Simulation summary

Q: What does DFT (r2SCAN) give for BeWN2 (10-10) (space group P6_3mc, no. 186)?
A: The surface formation energy is 2.49 J/m².

Q: What does PW91 give for NiAs-type BiNi (10-10) (7.1 Å thin film) (remark: doubtful: it includes the strain energy of another functional's geometry)?
A: The surface formation energy is 0.65 J/m².

Q: What does MACE-MPA-0 (machine-learned potential) give for the (001) surface of PdSi (space group P213) (9.7 Å film)?
A: The surface formation energy is 0.74 J/m².

Task: estimate the r²SCAN+rVV10 result for cubic zinc indium sulfide (111).
Answer: surface formation energy 0.68 J/m²

Q: What does DFT-PBE give for TiGeSi (100) (space group C2/c, no. 15) (6.4 Å thin film) (remark: doubtful: it includes the strain energy of another functional's geometry)?
A: The surface formation energy is 1.57 J/m².

Q: What does revPBE give for AuAgI2 (11-20) (space group R3m, no. 160) (4.6 Å thin film) (remark: doubtful: it includes the strain energy of another functional's geometry)?
A: The surface formation energy is -0.04 J/m².

Q: What does PET-OMAD-S (machine-learned potential) give for In3Ga2P3As2 (100) (space group Imm2, no. 44) (4.1 Å thin film)?
A: The surface formation energy is 0.56 J/m².

Q: What does optB86b-vdW give for zinc-blende gallium nitride (110) (space group F-43m, no. 216) (15.9 Å thin film) (remark: doubtful: it includes the strain energy of another functional's geometry)?
A: The surface formation energy is 2.10 J/m².

Q: What does SevenNet-l3i5 (machine-learned potential) give for SrSc2HfGe2 (100) (space group I4mm, no. 107) (6.3 Å thin film)?
A: The surface formation energy is 0.81 J/m².

Task: estimate the DFT-PBE result for TaAl (11-20) (space group R-3m, no. 166) (7.3 Å thin film).
Answer: surface formation energy 1.91 J/m²

Task: estimate the MACE-MPA-0 (machine-learned potential) result for the (101) surface of tetragonal TlInSe2 (space group I4/mcm) (7.8 Å film).
Answer: surface formation energy 0.32 J/m²

Q: What does DFT-PBEsol give for L10 NiCu (110) (space group P4/mmm, no. 123) (14.0 Å thin film)?
A: The surface formation energy is 2.26 J/m².

Q: What does r²SCAN+rVV10 give for BaPtZn (10-13) (space group P6_3/mmc, no. 194)?
A: The surface formation energy is 0.87 J/m².

Task: estimate the PET-OMAD-S (machine-learned potential) result for HfZrNbN3 (010) (space group Imm2, no. 44) (6.7 Å thin film).
Answer: surface formation energy 1.30 J/m²

Q: What does BKS (force field) give for the (100) surface of low cristobalite (silica) (7.4 Å thin film)?
A: The surface formation energy is 1.82 J/m².
Measurements on SiO2 (phase not stated) find a mean surface energy of 0.3 J/m².

Q: What does DFT-PBEsol give for Sc2TaNbO8 (001) (space group Immm, no. 71) (10.3 Å thin film)?
A: The surface formation energy is 0.56 J/m².